First-principles data

DFT (r2SCAN) predicts that AgNi₂Zr₂ [P4/mbm] has an energy above hull of 7 meV/atom, a cohesive energy of 5.07 eV/atom, a states at Fermi level of 0.69 per eV per atom, an unenhanced Sommerfeld coefficient of 8.15 mJ/(mol K²) and a density of 8.22 g/cm³.
PBEsol+DMFT gives Ag₂VTi₃Zr₆ [I4mm] an electronic heat capacity coefficient γ of 42.18 mJ/(mol K²).
DFT (r2SCAN) gives Ru₄LaP₃ [P4/mmm] an energy above hull of 39 meV/atom, a cohesive energy of 5.78 eV/atom, a states at Fermi level of 0.59 per eV per atom, an unenhanced Sommerfeld coefficient of 11.04 mJ/(mol K²) and a density of 8.17 g/cm³.
DFT (r2SCAN) gives La₂P₃ [R3̄m] an energy above hull of 143 meV/atom, a cohesive energy of 4.95 eV/atom, a states at Fermi level of 0.24 per eV per atom, an unenhanced Sommerfeld coefficient of 2.85 mJ/(mol K²) and a density of 5.23 g/cm³.
r2SCAN, harmonic gives Ti₄CN₃ [Pm3̄m] (element: Ti) a ratio of the lowest phonon gap's upper edge to its lower (1 if there is no gap) by r2SCAN of 1.31, a zero-point energy by r2SCAN of 76.1 meV per atom, a vibrational entropy at 298 K by r2SCAN of 114.4 J/(mol K), a mean frequency of Ti's vibrations by r2SCAN of 268 cm⁻¹, a mean force constant of Ti by r2SCAN of 219 N/m and a root-mean-square displacement of Ti along one axis at 0 K by r2SCAN of 0.038 Å.
DFT (r2SCAN) predicts that Pd₁₅MnSb₄ [P4/mmm] has an energy above hull of 38 meV/atom, a cohesive energy of 4.12 eV/atom, a states at Fermi level of 0.40 per eV per atom, an unenhanced Sommerfeld coefficient of 18.8 mJ/(mol K²), a density of 11.1 g/cm³ and a formation energy with spin-orbit coupling of -0.370 eV/atom.
PBEsol+DMFT gives a (001)-oriented Ni₄Rh₃ surface [I4/mmm] (12.2 Å thick film) an electronic heat capacity coefficient γ of 65.415 mJ/(mol K²).
DFT (r2SCAN) predicts that Ir₇Er₄Ge₆ [Im3̄m] (remark: 4f levels left out) has an energy above hull of 0.0 meV/atom, a states at Fermi level of 0.29 per eV per atom, an unenhanced Sommerfeld coefficient of 11.7 mJ/(mol K²), a density of 14.19 g/cm³ and a formation energy with spin-orbit coupling of -0.970 eV/atom.
DFT (r2SCAN) gives Ba5Ga2Sn [I4/mcm] an energy above hull of 10 meV/atom, a cohesive energy of 2.92 eV/atom, a states at Fermi level of 0.48 per eV per atom, an unenhanced Sommerfeld coefficient of 9.04 mJ/(mol K²), a density of 4.74 g/cm³ and a formation energy with spin-orbit coupling of -0.530 eV/atom.
PBEsol+DMFT gives PtPd3Ni4 [I4/mmm] (+3% biaxial strain in the (001) plane) an electronic heat capacity coefficient γ of 89.36 mJ/(mol K²).
PBEsol+DMFT gives LiNiMg₂ [Fm3̄m] an electronic heat capacity coefficient γ of 4.912 mJ/(mol K²).
r2SCAN, harmonic gives PdZnF₆ [R3̄] a vibrational entropy at 298 K by r2SCAN of 183.2 J/(mol K), a highest phonon at Γ without the LO shift by r2SCAN of 582 cm⁻¹, a most imaginary phonon (negative, or 0 if there is none) by r2SCAN of 0 cm⁻¹, a lowest optical phonon at Γ (negative if imaginary) by r2SCAN of 144 cm⁻¹, a mean phonon frequency by r2SCAN of 301 cm⁻¹ and a zero-point energy by r2SCAN of 56.0 meV per atom.
DFT (r2SCAN) gives Ni₇ScCa₂P₃ [I4̄m2] an energy above hull of 40 meV/atom, a cohesive energy of 4.65 eV/atom, a states at Fermi level of 0.49 per eV per atom, an unenhanced Sommerfeld coefficient of 15.1 mJ/(mol K²) and a density of 5.67 g/cm³.
PBEsol+DMFT gives Ni5LiP [P4/mmm] an electronic heat capacity coefficient γ of 29.820 mJ/(mol K²).
r2SCAN+rVV10 gives niobium hafnium yttrium zirconium oxide glass (Hf/(Nb+Hf+Y+Zr) = 0.26, Y/(Nb+Hf+Y+Zr) = 0.2, Zr/(Nb+Hf+Y+Zr) = 0.06) (remark: a learned potential made the glass) a vibrational entropy at 300 K of 2.41 k_B per atom and a zero-point energy of 69.0 meV/atom.
DFT (r2SCAN) predicts that CoCr₂V₈ [C2/m] has an energy above hull of 21 meV/atom, a cohesive energy of 4.50 eV/atom, a states at Fermi level of 0.83 per eV per atom, an unenhanced Sommerfeld coefficient of 21.4 mJ/(mol K²) and a density of 6.91 g/cm³.
DFT (r2SCAN) gives RhRuNi₂ [I4̄m2] an energy above hull of 74 meV/atom, a cohesive energy of 5.19 eV/atom, a states at Fermi level of 0.96 per eV per atom, an unenhanced Sommerfeld coefficient of 9.08 mJ/(mol K²) and a density of 11.07 g/cm³.
PBEsol+DMFT gives a (101)-oriented Co₂SmGe₂ surface [I4/mmm] (11.0 Å thick film) an electronic heat capacity coefficient γ of 16.255 mJ/(mol K²).
DFT (r2SCAN) gives NbSc [P2₁/m] an energy above hull of 105 meV/atom, a cohesive energy of 5.12 eV/atom, a states at Fermi level of 0.58 per eV per atom, an unenhanced Sommerfeld coefficient of 2.74 mJ/(mol K²) and a density of 5.54 g/cm³.
PET-OMAD-S (machine-learned potential) gives MnCo [P-6m2] an entropy at 298.15 K of 46.98 J/(mol K).
PBEsol+DMFT predicts that A15 AuV₃ has an electronic heat capacity coefficient γ of 36.980 mJ/(mol K²).
r2SCAN, harmonic gives BiCa₁₆Si₇O₃₁F [Cm] a ratio of the lowest phonon gap's upper edge to its lower (1 if there is no gap) by r2SCAN of 1.02, a zero-point energy by r2SCAN of 73.8 meV per atom and a vibrational entropy at 298 K by r2SCAN of 1008 J/(mol K).
DFT (r2SCAN) gives Sn₂Ti₈Te [C2/m] an energy above hull of 67 meV/atom, a cohesive energy of 4.55 eV/atom, a states at Fermi level of 0.53 per eV per atom, an unenhanced Sommerfeld coefficient of 13.8 mJ/(mol K²), a density of 6.17 g/cm³ and a formation energy with spin-orbit coupling of -0.342 eV/atom.
DFT (r2SCAN) gives ZrHfGe₂O₈ [I4̄m2] a vibrational entropy (50 K) of 10 J/(mol K), a vibrational entropy (100 K) of 46 J/(mol K), a vibrational entropy (200 K) of 136 J/(mol K), a vibrational entropy (298 K) of 214 J/(mol K), a vibrational entropy (600 K) of 386 J/(mol K) and a vibrational entropy (1000 K) of 530 J/(mol K).